Calculated properties

As3GaIn5P3 (#156) by PBEsol → wavenumber of the lowest-lying optical phonon at the Brillouin zone centre (negative if imaginary) 30.61 cm⁻¹, directionally averaged lattice thermal conductivity κL at 300 K 17.65 W m⁻¹ K⁻¹, lattice thermal conductivity perpendicular to the c axis at 300 K 19.63 W m⁻¹ K⁻¹, average lattice thermal conductivity of the isotopically pure crystal at 300 K 17.73 W m⁻¹ K⁻¹
stannite Cu2HgGeTe4 (I-42m) by PET-OMat-S+D3(BJ) (machine-learned potential) → wavenumber of the lowest-lying optical phonon at the Brillouin zone centre (negative if imaginary) 28.46 cm⁻¹, directionally averaged lattice thermal conductivity κL at 300 K 2.003 W m⁻¹ K⁻¹, lattice thermal conductivity perpendicular to the c axis at 300 K 2.239 W m⁻¹ K⁻¹, lattice thermal conductivity parallel to c (300 K) 1.531 W m⁻¹ K⁻¹, average lattice thermal conductivity of the isotopically pure crystal at 300 K 2.020 W m⁻¹ K⁻¹
BaO8Se2Sr (#148) by HISS+SOC → wavenumber of the lowest-lying optical phonon at the Brillouin zone centre (negative if imaginary) 45.46 cm⁻¹
AlIr2Mn (#123) by HSE03 → wavenumber of the lowest-lying optical phonon at the Brillouin zone centre (negative if imaginary) 117.5 cm⁻¹
RhSn2 (#140), biaxially strained by +2% in the (001) plane by r²SCAN → wavenumber of the lowest-lying optical phonon at the Brillouin zone centre (negative if imaginary) 64.41 cm⁻¹
NbO6ScSr2 (#148), cell parameters taken from Sr2ScBiO6 by HSE06 → wavenumber of the lowest-lying optical phonon at the Brillouin zone centre (negative if imaginary) 13.45 cm⁻¹
Bi3SSb2 (#164) by PET-MAD-S 1.6 (machine-learned potential) → wavenumber of the lowest-lying optical phonon at the Brillouin zone centre (negative if imaginary) -86.85 cm⁻¹
Cd2HgMgSe4 (#121), biaxially strained by +1.2% in the (001) plane by PET-MAD-S 1.6 (machine-learned potential) → wavenumber of the lowest-lying optical phonon at the Brillouin zone centre (negative if imaginary) 35.16 cm⁻¹
Ag2GeO4Pb (#23) by SevenNet-0 (machine-learned potential) → wavenumber of the lowest-lying optical phonon at the Brillouin zone centre (negative if imaginary) -35.32 cm⁻¹
Pb5Se4Te (#166), pressurized to 2 GPa by PET-MAD-S 1.6 (machine-learned potential) → wavenumber of the lowest-lying optical phonon at the Brillouin zone centre (negative if imaginary) 31.44 cm⁻¹
Br6In2KLa (#146) by HSE06 → wavenumber of the lowest-lying optical phonon at the Brillouin zone centre (negative if imaginary) 34.02 cm⁻¹
Mg3Y3Rh2Zn (P-62m) by PBEsol → wavenumber of the lowest-lying optical phonon at the Brillouin zone centre (negative if imaginary) 93.71 cm⁻¹
Al2As6Ga5Sb (#160), +3% strain applied along the [11-20] axis by r²SCAN → wavenumber of the lowest-lying optical phonon at the Brillouin zone centre (negative if imaginary) 33.21 cm⁻¹
In2SSe2 (Imm2) by PBEsol → wavenumber of the lowest-lying optical phonon at the Brillouin zone centre (negative if imaginary) 53.74 cm⁻¹
GeSiSn3 (#160) by LDA → wavenumber of the lowest-lying optical phonon at the Brillouin zone centre (negative if imaginary) 28.90 cm⁻¹
Ge7Si3 (#160), biaxially strained by -1% in the (0001) plane by Tersoff (force field) → wavenumber of the lowest-lying optical phonon at the Brillouin zone centre (negative if imaginary) 65.70 cm⁻¹